{"compound": "HfTiIr2Ni4Ge4", "space_group": "I4mm", "method": "r2SCAN+rVV10", "volume of the conventional unit cell [Å³]": 330.0, "number of formula units Z": 2}
{"compound": "NaZrS2", "space_group": "R-3m", "method": "r2SCAN+rVV10", "volume of the conventional unit cell (hexagonal axes) [Å³]": 234.4, "number of formula units Z": 3}
{"compound": "Li3PdGa2Al3", "space_group": "P-62m", "method": "optB88-vdW", "volume of the conventional unit cell [Å³]": 143.3, "number of atoms in the cell": 9, "volume per atom [Å³]": 15.92}
{"compound": "GaSiTe", "space_group": "C2/m", "method": "r2SCAN+rVV10", "volume of the conventional unit cell [Å³]": 319.3, "number of formula units Z": 4}
{"compound": "AgZn2InTe4", "space_group": "I-4", "method": "DFT-HSE06", "volume of the conventional unit cell [Å³]": 502.7, "number of formula units Z": 2}
{"compound": "GaSiO3", "space_group": "P-31m", "method": "MACE-MPA-0 (machine-learned potential)", "volume of the conventional unit cell [Å³]": 117.9, "number of atoms in the cell": 10, "volume per atom [Å³]": 11.79}
{"compound": "AgPtNi2Cd3Sn3", "space_group": "Pm", "method": "DFT-r2SCAN", "volume of the conventional unit cell (Z = 1) [Å³]": 192.5}
{"compound": "W", "space_group": "I4/mmm", "method": "DFT-r2SCAN", "volume of the conventional unit cell [Å³]": 32.53, "number of atoms in the cell": 2}
{"compound": "orpiment (As2S3)", "method": "r2SCAN+D3(BJ)", "volume of the conventional unit cell [Å³]": 470.3, "number of formula units Z": 4}
{"compound": "Cs3Zr2I9", "space_group": "P63/mmc", "method": "r2SCAN+rVV10", "volume of the conventional unit cell (28 atoms) [Å³]": 1191}
{"compound": "AuGaS3", "space_group": "Pmma", "method": "HSE06+D3", "volume of the conventional unit cell (Z = 2) [Å³]": 210.3}
{"compound": "TaNbO5", "space_group": "Pm", "method": "DFT-PBEsol", "volume of the conventional unit cell (7 atoms) [Å³]": 96.39}
{"compound": "SrRuO3(O2)", "space_group": "P-1", "method": "DFT-r2SCAN", "volume of the conventional unit cell [Å³]": 204.0, "number of atoms in the cell": 14}
{"compound": "Y2GaAlN4", "space_group": "Pmm2", "method": "PET-OMAD-S (machine-learned potential)", "volume of the conventional unit cell [Å³]": 107.9, "number of atoms in the cell": 8}
{"compound": "Si4C3Ge", "space_group": "P3m1", "method": "vdW-DF-cx", "volume of the conventional unit cell (Z = 1) [Å³]": 107.9, "volume per atom [Å³]": 13.48}
{"compound": "SnMo3Se8", "space_group": "R-3", "method": "MACE-MPA-0 (machine-learned potential)", "volume of the conventional unit cell (hexagonal axes) [Å³]": 756.1, "number of atoms in the cell": 36}
{"compound": "Ca3TaN3", "space_group": "Cmcm", "method": "optB88-vdW", "volume of the conventional unit cell (Z = 4) [Å³]": 477.7, "volume per atom [Å³]": 17.06}
{"compound": "Sr2HfTiO6", "space_group": "I4/m", "method": "DFT-PBEsol", "volume of the conventional unit cell [Å³]": 252.5, "number of formula units Z": 2}
{"compound": "monoclinic Pb3(PO4)2", "space_group": "C2/c", "method": "DFT-r2SCAN", "volume of the conventional unit cell [Å³]": 742.6, "number of formula units Z": 4}
{"compound": "In2HfSiO7", "space_group": "Cm", "method": "DFT-PBE", "volume of the conventional unit cell (Z = 2) [Å³]": 307.8, "volume per atom [Å³]": 13.99}
{"compound": "antifluorite K2O", "space_group": "Fm-3m", "method": "DFT-r2SCAN", "volume of the conventional unit cell [Å³]": 257.6, "number of formula units Z": 4}
{"compound": "KAlPH", "space_group": "P3m1", "method": "r2SCAN+rVV10", "volume of the conventional unit cell [Å³]": 79.40, "number of formula units Z": 1, "volume per atom [Å³]": 19.85}
{"compound": "InGaAlSb3", "space_group": "Imm2", "method": "DFT-PBEsol", "volume of the conventional unit cell [Å³]": 369.2, "number of atoms in the cell": 12}
{"compound": "MgZnGe2O6", "space_group": "Cm", "method": "DFT-PBEsol", "volume of the conventional unit cell (20 atoms) [Å³]": 216.5}
{"compound": "MnFe2Si", "space_group": "Fm-3m", "method": "PET-OMat-S (machine-learned potential)", "volume of the conventional unit cell [Å³]": 173.7, "number of atoms in the cell": 16}
{"compound": "KNb8O14", "space_group": "Pbam", "method": "DFT-r2SCAN", "volume of the conventional unit cell [Å³]": 568.1, "number of atoms in the cell": 46}
{"compound": "AgAlS2", "space_group": "P42/m", "method": "DFT-PBEsol", "volume of the conventional unit cell (Z = 2) [Å³]": 209.3}
{"compound": "hexagonal TiB2", "method": "PET-OMat-S (machine-learned potential)", "volume of the conventional unit cell (3 atoms) [Å³]": 25.71, "volume per atom [Å³]": 8.570}
{"compound": "SrSn2", "space_group": "P63/mmc", "method": "DFT-r2SCAN", "volume of the conventional unit cell [Å³]": 202.9, "number of atoms in the cell": 6}
{"compound": "NaLiV2S4", "space_group": "P-3m1", "method": "DFT-r2SCAN", "volume of the conventional unit cell [Å³]": 123.1, "number of atoms in the cell": 8}
{"compound": "Ta2Nb2WC5", "space_group": "R-3m", "method": "DFT-PBEsol", "volume of the conventional unit cell (hexagonal axes, 30 atoms) [Å³]": 324.4, "volume per atom [Å³]": 10.81}
{"compound": "Zr5TiN6", "space_group": "P-6", "method": "DFT-r2SCAN", "volume of the conventional unit cell [Å³]": 152.3, "number of atoms in the cell": 12, "volume per atom [Å³]": 12.69}